First-principles data

## orthorhombic ScAl [Pbcm]
r2SCAN meta-GGA results
nearest neighbours (Al–Al): 2.66 Å
nearest neighbours (Sc–Al): 2.85 Å

## tetragonal Ba₂GdO₄ [I4/mmm]
HSE06 hybrid DFT results
calculated gap of one spin: 5.27 eV

## rhombohedral TlHoSe₂ [R3̄m]
r2SCAN+rVV10 results
mean on site force constant (Tl): 26 N/m
mean on site force constant (Ho): 118 N/m
mean on site force constant (Se): 86 N/m

## orthorhombic TiNiRhPd [Pmmm]
r2SCAN + spin-orbit coupling results
spin magnetisation: 0.14 T

## orthorhombic SrIrGa₄ [Cmcm]
r2SCAN meta-GGA results
plasma frequency: 4.43 eV
rms Fermi velocity: 6.13 ×10⁵ m/s
resistivity times mean free path: 16.4 ×10⁻¹⁶ Ω m²
lowest plasma frequency: 3.51 eV
highest plasma frequency: 5.55 eV
resistivity times mean free path along best axis: 10.5 ×10⁻¹⁶ Ω m²

## tetragonal scheelite lutetium niobate, p-type carriers
r2SCAN + spin-orbit coupling results
Seebeck coefficient at 900 K (doping 1e+18 per cm³): 869 μV/K
Seebeck coefficient at 900 K (doping 1e+19 per cm³): 671 μV/K
Seebeck coefficient at 900 K (doping 1e+20 per cm³): 473 μV/K
Seebeck coefficient at 900 K (doping 1e+21 per cm³): 276 μV/K

## BL NaTaCl₆
r2SCAN+rVV10 results
remark: this method failed a lab check: normal stiffness
normal stiffness: 31.4 GPa/nm

## monoclinic Y₃VO₅(OH)₃ [P2₁/m], (121̄) facet, H (out of O₃H₂) termination above OH, O₃H (out of O₃H₂) and VO
r2SCAN+U results
outer atoms move out from slab middle (H): 0.03 Å

## monoclinic NbAl₇ [P2/m]
r2SCAN meta-GGA results
electrons' mean free path at 300 K: 8.028 nm

## tetragonal BeGaAlTe₄ [I4̄]
HISS+SOC results
lowest optical phonon at the zone centre (negative if imaginary): 75.24 cm⁻¹

## GaS/PtSe₂ vdW heterojunction
r2SCAN+rVV10 with HSE06 band edges results
electron barrier from the lower sheet into the upper: 0.567 eV

## C14H12O2 [P-1]
r2SCAN+rVV10 results
distance to the next valence band: 0.02 eV